First-principles data

crystal & symmetry & functional & result \\
\hline
rhombohedral Pb$_3$Si & R3m, rhombohedral & PET-MAD-S 1.6 (machine-learned potential) & conventional cell volume (hexagonal axes) 428.6 Å³; number of atoms in the cell 12 \\
Cs2HgClBr3 & Immm & optB88-vdW & unit-cell volume (Z = 2) 536.1 Å³ \\
chalcopyrite MgGeAs$_2$ & - & HSE06+D3 & conventional cell volume 378.7 Å³; number of atoms in the cell 16; volume per atom 23.67 Å³ \\
tetragonal SnCd$_3$Se$_2$Te$_2$ & P4mm, tetragonal & rev-vdW-DF2 & cell volume V (8 atoms) 213.4 Å³ \\
monoclinic Al$_2$PAs & Cm, monoclinic & PBEsol & unit-cell volume 520.9 Å³; number of formula units Z 6; volume per atom 21.70 Å³ \\
YRhPb & P4/nmm & HSE03 & unit cell volume 138.4 Å³; number of atoms in the cell 6 \\
orthorhombic La$_3$RuIn & Cmcm, orthorhombic & r2SCAN & unit cell volume 636.4 Å³; number of formula units Z 4 \\
B2 ScAg & Pm$\bar{3}$m, cubic & optB88-vdW & volume of the unit cell (Z = 1) 40.45 Å³ \\
Ga2B2AsP3 & Pm & r2SCAN & volume of the unit cell 129.4 Å³; number of atoms in the cell 8 \\
tetragonal AuAg$_2$Sn & I$\bar{4}$m2, tetragonal & LDA & unit cell volume 141.7 Å³; number of formula units Z 2 \\
tetragonal YBiTe & P4/nmm, tetragonal & rev-vdW-DF2 & unit cell volume 177.6 Å³; number of formula units Z 2; volume per atom 29.60 Å³ \\
WTiCSi & R3m & PBEsol & conventional cell volume (hexagonal axes) 153.8 Å³; number of formula units Z 3; volume per atom 12.82 Å³ \\
orthorhombic MgRh$_3$ & Imm2, orthorhombic & revTPSS & unit cell volume (8 atoms) 112.0 Å³ \\
orthorhombic SnSe & Pnma, orthorhombic & r2SCAN+rVV10 & cell volume (Z = 4) 217.4 Å³ \\
cubic Sb & Pm$\bar{3}$m, cubic & PET-MAD-S 1.6 (machine-learned potential) & volume of the conventional unit cell 29.28 Å³; number of atoms in the cell 1 \\
TlB3O5 & P212121 & r2SCAN & conventional cell volume (Z = 4) 442.4 Å³ \\
rhombohedral Na$_2$HgSnCl$_6$ & R3, rhombohedral & HSE06 & unit cell volume (hexagonal axes) 813.0 Å³; number of atoms in the cell 30; volume per atom 27.10 Å³ \\
orthorhombic CuGe$_4$Se$_5$ & Immm, orthorhombic & PBEsol & unit cell volume (20 atoms) 402.4 Å³ \\
C30H10Eu4O26 & P-1 & r2SCAN+rVV10 & unit cell volume 749.7 Å³; number of atoms in the cell 70 \\
orthorhombic SrGe$_6$N$_8$ & Imm2, orthorhombic & r2SCAN & unit cell volume (30 atoms) 408.0 Å³ \\
metacinnabar (HgS) & - & Stillinger-Weber (force field) & cell volume (8 atoms) 201.0 Å³; volume per atom 25.13 Å³ \\
rhombohedral MgCd$_4$S$_2$Te$_3$ & R3m, rhombohedral & PBEsol & unit cell volume (hexagonal axes) 898.4 Å³; number of atoms in the cell 30 \\
orthorhombic Sr$_4$Ag$_3$Ga & Pmm2, orthorhombic & r2SCAN+SOC & volume of the unit cell (8 atoms) 251.7 Å³ \\
triclinic Ti$_2$Sb$_3$S$_4$ & P$\bar{1}$, triclinic & r2SCAN+D4 & unit-cell volume 448.2 Å³; number of formula units Z 2; volume per atom 24.90 Å³ \\